[r²SCAN+rVV10] rhombohedral ordered Cs0.625Rb0.375Br in No. 166: ⟨V_Bader⟩(Cs) = 40.6 Å³, ⟨V_Bader⟩(Rb) = 30.5 Å³, ⟨V_Bader⟩(Br) = 48.8 Å³
[DFT-r2SCAN] kagome FeSn in P6/mmm: ⟨V_Bader⟩(Fe) = 13.2 Å³, ⟨V_Bader⟩(Sn) = 23.5 Å³
[r²SCAN+U] Yb2Be2NiSi2O10 in P21/c: ⟨V_Bader⟩(Yb) = 12.2 Å³, ⟨V_Bader⟩(Be) = 1.3 Å³, ⟨V_Bader⟩(Ni) = 9.2 Å³, ⟨V_Bader⟩(Si) = 2.7 Å³, ⟨V_Bader⟩(O) = 12.9 Å³
[DFT-r2SCAN] RbEuZrF7 in Cmcm: ⟨V_Bader⟩(Rb) = 28.0 Å³, ⟨V_Bader⟩(Eu) = 18.5 Å³, ⟨V_Bader⟩(Zr) = 9.6 Å³, ⟨V_Bader⟩(F) = 16.5 Å³
[r²SCAN+rVV10] cubic Cs2CaSnCl6 in No. 225: ⟨V_Bader⟩(Cs) = 40.9 Å³, ⟨V_Bader⟩(Ca) = 12.6 Å³, ⟨V_Bader⟩(Sn) = 20.8 Å³, ⟨V_Bader⟩(Cl) = 34.9 Å³
[DFT-r2SCAN] tetragonal ZrCrAl6 in No. 123: ⟨V_Bader⟩(Zr) = 16.3 Å³, ⟨V_Bader⟩(Cr) = 15.8 Å³, ⟨V_Bader⟩(Al) = 16.1 Å³
[r²SCAN+U+rVV10] tetragonal Fr3MnBr5 in No. 140: ⟨V_Bader⟩(Fr) = 43.6 Å³, ⟨V_Bader⟩(Mn) = 14.8 Å³, ⟨V_Bader⟩(Br) = 43.4 Å³
[r²SCAN+U] Ca2CrO4Cl in Pbcm: ⟨V_Bader⟩(Ca) = 12.2 Å³, ⟨V_Bader⟩(Cr) = 7.5 Å³, ⟨V_Bader⟩(Cl) = 29.7 Å³, ⟨V_Bader⟩(O) = 14.9 Å³
[r²SCAN+rVV10] rhombohedral Ba3InCmS6 in No. 167: ⟨V_Bader⟩(Ba) = 26.3 Å³, ⟨V_Bader⟩(In) = 14.6 Å³, Bader basin volume averaged over Cm sites = 20.8 Å³, ⟨V_Bader⟩(S) = 30.0 Å³
[r²SCAN+U] ZnCrP2O7 in P-1: ⟨V_Bader⟩(Zn) = 10.4 Å³, ⟨V_Bader⟩(Cr) = 11.5 Å³, ⟨V_Bader⟩(P) = 2.8 Å³, ⟨V_Bader⟩(O) = 14.4 Å³
[DFT-r2SCAN] Na3Er2BiS6 in C2/m: ⟨V_Bader⟩(Na) = 9.4 Å³, ⟨V_Bader⟩(Er) = 14.8 Å³, ⟨V_Bader⟩(Bi) = 21.2 Å³, ⟨V_Bader⟩(S) = 32.3 Å³
[DFT-r2SCAN] Th2U2N7 in Fd-3m: ⟨V_Bader⟩(Th) = 18.3 Å³, ⟨V_Bader⟩(U) = 15.0 Å³, ⟨V_Bader⟩(N) = 13.9 Å³
[DFT-r2SCAN] Ca2Pt4Ga3Sn in P-4m2: ⟨V_Bader⟩(Ca) = 13.7 Å³, ⟨V_Bader⟩(Pt) = 25.6 Å³, ⟨V_Bader⟩(Ga) = 14.9 Å³, ⟨V_Bader⟩(Sn) = 19.3 Å³
[DFT-r2SCAN] ThTaN3 in Pm-3m: ⟨V_Bader⟩(Th) = 19.2 Å³, ⟨V_Bader⟩(Ta) = 8.7 Å³, ⟨V_Bader⟩(N) = 12.8 Å³
[DFT-r2SCAN] W3Pt2N in P4132: ⟨V_Bader⟩(W) = 12.9 Å³, ⟨V_Bader⟩(Pt) = 16.7 Å³, ⟨V_Bader⟩(N) = 8.7 Å³
[DFT-r2SCAN] monoclinic Sc2Ir2GaAl3 in No. 8: ⟨V_Bader⟩(Sc) = 11.4 Å³, ⟨V_Bader⟩(Ir) = 33.1 Å³, ⟨V_Bader⟩(Ga) = 17.8 Å³, ⟨V_Bader⟩(Al) = 10.0 Å³
[DFT-r2SCAN] orthorhombic V12Au3Al in No. 47: ⟨V_Bader⟩(V) = 12.2 Å³, ⟨V_Bader⟩(Au) = 22.8 Å³, ⟨V_Bader⟩(Al) = 15.1 Å³
[DFT-r2SCAN] orthorhombic Hf7Co2Bi2 in No. 44: ⟨V_Bader⟩(Hf) = 17.9 Å³, ⟨V_Bader⟩(Co) = 21.4 Å³, ⟨V_Bader⟩(Bi) = 31.2 Å³
[r²SCAN+rVV10] monoclinic Dy(NO3)3 in No. 14: ⟨V_Bader⟩(Dy) = 12.7 Å³, ⟨V_Bader⟩(N) = 5.7 Å³, ⟨V_Bader⟩(O) = 14.1 Å³
[r²SCAN+rVV10] monoclinic RbKNa2Br4 in No. 10: ⟨V_Bader⟩(Rb) = 27.7 Å³, ⟨V_Bader⟩(K) = 21.9 Å³, ⟨V_Bader⟩(Na) = 10.0 Å³, ⟨V_Bader⟩(Br) = 45.0 Å³
[DFT-r2SCAN] monoclinic Y4CuBi in No. 11: ⟨V_Bader⟩(Y) = 22.5 Å³, ⟨V_Bader⟩(Cu) = 34.3 Å³, ⟨V_Bader⟩(Bi) = 46.3 Å³
[DFT-r2SCAN] rhombohedral Ca4Pd3 in No. 166: ⟨V_Bader⟩(Ca) = 15.5 Å³, ⟨V_Bader⟩(Pd) = 36.9 Å³
[DFT-r2SCAN] triclinic Cu7Zn4Ga in No. 2: ⟨V_Bader⟩(Cu) = 12.3 Å³, ⟨V_Bader⟩(Zn) = 12.2 Å³, ⟨V_Bader⟩(Ga) = 13.1 Å³
[DFT-r2SCAN] fluoride garnet Na3Li3In2F12: ⟨V_Bader⟩(Na) = 8.4 Å³, ⟨V_Bader⟩(Li) = 2.9 Å³, ⟨V_Bader⟩(In) = 11.1 Å³, ⟨V_Bader⟩(F) = 16.1 Å³
[DFT-r2SCAN] tetragonal ordered Mg0.5Zn0.5Hf2 in No. 123: ⟨V_Bader⟩(Mg) = 9.1 Å³, ⟨V_Bader⟩(Hf) = 23.7 Å³, ⟨V_Bader⟩(Zn) = 19.9 Å³
[r²SCAN+rVV10] monoclinic Ba2Zn2SnAs4 in No. 12: ⟨V_Bader⟩(Ba) = 26.5 Å³, ⟨V_Bader⟩(Zn) = 15.3 Å³, ⟨V_Bader⟩(Sn) = 24.3 Å³, ⟨V_Bader⟩(As) = 30.0 Å³
[r²SCAN+rVV10] monoclinic Sr3Ce2ZrP6 in No. 12: ⟨V_Bader⟩(Sr) = 19.1 Å³, ⟨V_Bader⟩(Ce) = 19.7 Å³, ⟨V_Bader⟩(Zr) = 14.4 Å³, ⟨V_Bader⟩(P) = 32.0 Å³
[r²SCAN+rVV10] Tl4LaY3Te8 in R-3m: ⟨V_Bader⟩(Tl) = 32.2 Å³, ⟨V_Bader⟩(La) = 23.2 Å³, ⟨V_Bader⟩(Y) = 16.8 Å³, ⟨V_Bader⟩(Te) = 44.6 Å³
[DFT-r2SCAN] tetragonal Pr2Pd2O5 in No. 84: ⟨V_Bader⟩(Pr) = 16.4 Å³, ⟨V_Bader⟩(Pd) = 16.0 Å³, ⟨V_Bader⟩(O) = 11.9 Å³
[DFT-r2SCAN] orthorhombic FeCoNiPt in No. 47: ⟨V_Bader⟩(Fe) = 10.1 Å³, ⟨V_Bader⟩(Co) = 10.6 Å³, ⟨V_Bader⟩(Ni) = 10.9 Å³, ⟨V_Bader⟩(Pt) = 17.6 Å³